First-principles data

* monoclinic AgCoS₂O₈ in C2/m: r²SCAN+U O 2p PDOS per atom integrated over occupied states 4.9, oxygen 2p band centre (filled states only, Fermi level at zero) -3.87 eV
* rhombohedral YbRa₂B₆O₁₂ in R-3: r2SCAN meta-GGA Yb 5d PDOS per atom integrated over occupied states 0.8, ytterbium 5d band centre (filled states only, Fermi level at zero) -7.81 eV, ytterbium 4f band centre (filled states only, Fermi level at zero) -0.07 eV, B 2p PDOS per atom integrated over occupied states 0.8, boron 2p band centre (filled states only, Fermi level at zero) -9.13 eV
* tetragonal Rh₄NdB₄ in P4₂/nmc: r2SCAN meta-GGA Nd 5d PDOS per atom integrated over occupied states 2.1, neodymium 5d band centre (filled states only, Fermi level at zero) -3.54 eV, Rh 4d PDOS per atom integrated over occupied states 8.1, rhodium 4d band centre (filled states only, Fermi level at zero) -3.46 eV, B 2p PDOS per atom integrated over occupied states 2.4, boron 2p band centre (filled states only, Fermi level at zero) -4.56 eV
* monoclinic BiFeY₄ in C2/c: r2SCAN meta-GGA Bi 6p PDOS per atom integrated over occupied states 3.8, bismuth 6p band centre (filled states only, Fermi level at zero) -2.97 eV
* tetragonal CrWTa₂ in P4/mmm: r2SCAN meta-GGA Ta 5d PDOS per atom integrated over occupied states 4.0, tantalum 5d band centre (filled states only, Fermi level at zero) -2.16 eV, W 5d PDOS per atom integrated over occupied states 5.0, tungsten 5d band centre (filled states only, Fermi level at zero) -2.15 eV, Cr 3d PDOS per atom integrated over occupied states 5.2, chromium 3d band centre (filled states only, Fermi level at zero) -1.46 eV
* cubic CoMgSc₄ in F-43m: r2SCAN meta-GGA Sc 3d PDOS per atom integrated over occupied states 1.9, scandium 3d band centre (filled states only, Fermi level at zero) -1.16 eV, Co 3d PDOS per atom integrated over occupied states 8.0, cobalt 3d band centre (filled states only, Fermi level at zero) -1.66 eV
* monoclinic manganese disulfide in C2/m: r²SCAN+rVV10 Mn 3d PDOS per atom integrated over occupied states 5.3, occupied Mn 3d band center relative to the valence band maximum -3.69 eV, S 3p PDOS per atom integrated over occupied states 4.5, occupied S 3p band center relative to the valence band maximum -3.32 eV
* Ba2CmO4 in Pbam: r2SCAN meta-GGA Ba 5p PDOS per atom integrated over occupied states 5.9, occupied Ba 5p band center relative to the valence band maximum -11.50 eV, per-atom curium 6d orbital population (occupied states) 1.4, mean energy of filled Cm 6d states referenced to the top of the valence band -2.76 eV, per-atom curium 5f orbital population (occupied states) 6.9, mean energy of filled Cm 5f states referenced to the top of the valence band -1.79 eV
* tetragonal Sn₆Co₄Mg in I-42m: r2SCAN meta-GGA Co 3d PDOS per atom integrated over occupied states 8.1, cobalt 3d band centre (filled states only, Fermi level at zero) -1.79 eV, Sn 5s PDOS per atom integrated over occupied states 1.5, tin 5s band centre (filled states only, Fermi level at zero) -7.85 eV, Sn 5p PDOS per atom integrated over occupied states 2.8, tin 5p band centre (filled states only, Fermi level at zero) -3.83 eV
* tetragonal Hg₂K₂RbBr₇ in I4/mmm: r²SCAN+rVV10 Rb 4p PDOS per atom integrated over occupied states 6.0, occupied Rb 4p band center relative to the valence band maximum -9.96 eV, K 3p PDOS per atom integrated over occupied states 6.0, occupied K 3p band center relative to the valence band maximum -12.88 eV, Hg 5d PDOS per atom integrated over occupied states 10, occupied Hg 5d band center relative to the valence band maximum -6.05 eV
* tetragonal MgLa₂Si₂ in P4/mbm: r2SCAN meta-GGA La 5d PDOS per atom integrated over occupied states 2.3, lanthanum 5d band centre (filled states only, Fermi level at zero) -1.88 eV, La 4f PDOS per atom integrated over occupied states 0.1, lanthanum 4f band centre (filled states only, Fermi level at zero) -1.40 eV, Si 3p PDOS per atom integrated over occupied states 3.1, silicon 3p band centre (filled states only, Fermi level at zero) -2.13 eV
* BaAuZn2Ga in I4mm: r2SCAN meta-GGA Ga 4s PDOS per atom integrated over occupied states 1.6, gallium 4s band centre (filled states only, Fermi level at zero) -6.18 eV, Ga 4p PDOS per atom integrated over occupied states 3.3, gallium 4p band centre (filled states only, Fermi level at zero) -2.24 eV